Computed values

Q: What does r2SCAN meta-GGA give for Cr2W3V2 (space group R-3m)?
A: The magnitude of the V spin magnetic moment with spin-orbit coupling is 0.58 Bohr magnetons and the magnitude of the Cr spin magnetic moment with spin-orbit coupling is 0.75 Bohr magnetons.

Task: estimate the r2SCAN+rVV10 shifted to the HSE06 gap result for Cd2AgTlCl8 (space group P2/m).
Answer: principal refractive index at 589 nm (16° from a) 2.10, n(589 nm) at 17° from c 2.14 and refractive index n_b at 589 nm 2.15

Task: estimate the r2SCAN meta-GGA result for Sc2Ir6C (space group Fm-3m).
Answer: unscreened free-carrier plasma energy ħω_p 4.88 eV, lowest volume plasmon energy E_p 14.12 eV, solar absorptance at zero transmittance 45 %, luminous transmittance T_lum for a 10 nm thin film 16 % and avg. Im ε_inter for λ from 800 to 2500 nm 24

Task: estimate the r2SCAN meta-GGA result for AlIn5O4 (space group P2/m).
Answer: mean atomic volume 17.1 Å³/atom

Q: What does HSE06 + spin-orbit coupling give for free holes in Ba4Te2SeS (space group P2/m)?
A: The thermoelectric power (TEP) at room temperature with doping of 1e+18 per cubic centimetre is 419 uV/K, the thermoelectric power (TEP) at room temperature with doping of 1e+19 per cubic centimetre is 231 uV/K, the thermoelectric power (TEP) at room temperature with doping of 1e+20 per cubic centimetre is 97 uV/K and the thermoelectric power (TEP) at room temperature with doping of 1e+21 per cubic centimetre is 43 uV/K.

Task: estimate the r2SCAN meta-GGA result for ZnAuSc (space group P-62m).
Answer: interband part of Im ε(ω) at a photon energy of 0.5 eV 53, interband part of Im ε(ω) at a photon energy of 0.75 eV 46, interband part of Im ε(ω) at a photon energy of 1 eV 28, interband part of Im ε(ω) at a photon energy of 1.25 eV 23, interband part of Im ε(ω) at a photon energy of 1.5 eV 22 and interband part of Im ε(ω) at a photon energy of 2 eV 25

Task: estimate the r2SCAN + spin-orbit coupling result for electrons in BaSrTe2 (space group R-3m).
Answer: thermoelectric power (TEP) at 600 K with doping of 1e+18 per cubic centimetre -577 uV/K, thermoelectric power (TEP) at 600 K with doping of 1e+19 per cubic centimetre -379 uV/K, thermoelectric power (TEP) at 600 K with doping of 1e+20 per cubic centimetre -191 uV/K and thermoelectric power (TEP) at 600 K with doping of 1e+21 per cubic centimetre -59 uV/K

Q: What does r2SCAN+rVV10 give for PuCs2O2Cl4 (space group C2/m)?
A: The root-mean-square displacement of oxygen atoms along a at 298 K is 0.167 Å, the rms displacement of O along the b axis at 298 K is 0.231 Å, the rms displacement of O along c at 298 K is 0.171 Å, the root-mean-square displacement of chlorine atoms along a at 298 K is 0.168 Å, the rms displacement of Cl along the b axis at 298 K is 0.162 Å and the rms displacement of Cl along c at 298 K is 0.174 Å.

Q: What does r2SCAN+U give for FeLiGe2O6 (space group C2/c)?
A: The elastic constant C11 is 191 GPa, the elastic constant C12 is 65.6 GPa, the elastic constant C13 is 42.7 GPa, the elastic constant C22 is 176 GPa, the elastic constant C23 is 76.4 GPa and the elastic constant C33 is 200 GPa.

Q: What does r2SCAN meta-GGA give for Zn3Cd3S2Te4 (space group Pm)?
A: The hole conductivity effective mass (directional harmonic mean) is 0.246 m0.

Task: estimate the r2SCAN meta-GGA result for AgHfO5P (space group C2/c).
Answer: bulk/shear modulus ratio 2.91, compressional wave velocity 4.86 km s⁻¹, transverse acoustic velocity 2.36 km s⁻¹, average elastic wave velocity v_m 2.65 km s⁻¹, T_Debye 335 K and lower limit of lattice thermal conductivity 0.96 W/(m K)

Q: What does r2SCAN meta-GGA give for PtNbTiHf (space group P4mm)?
A: The Hf 5d partial density of states at the Fermi level per eV per Hf atom is 0.61, the Ti 3d partial density of states at the Fermi level per eV per Ti atom is 0.95, the Nb 4d partial density of states at the Fermi level per eV per Nb atom is 0.93 and the Pt 5d partial density of states at the Fermi level per eV per Pt atom is 0.18.

Task: estimate the DFT (PBEsol) result for HgBaSe2 (space group Pmc21).
Answer: E_form -1.17 eV/atom

Task: estimate the r2SCAN+rVV10 result for Cu2Bi5Rb3S10 (space group Pnnm).
Answer: elastic constant C11 61.4 GPa, elastic constant C12 20.9 GPa, elastic constant C13 30.5 GPa, elastic constant C22 60.4 GPa, elastic constant C23 18.6 GPa and elastic constant C33 88.6 GPa

Task: estimate the r2SCAN meta-GGA result for ScTiSbO6 (space group P-31c) (at 600 K).
Answer: frequency ω at which the normalized cumulative κ_L of 100 nm grains reaches 50% 86 cm-1 and frequency ω at which the normalized cumulative κ_L of 100 nm grains reaches 90% 279 cm-1

Q: What does r2SCAN meta-GGA give for substitutional lanthanum on the zirconium site neighboring substitutional nitrogen on the oxygen site in monoclinic ZrO2 (remark: the host may rearrange around La_Zr–N_O(+4))?
A: The trap level E_t − E_v (+4/+3) is 0.32 eV.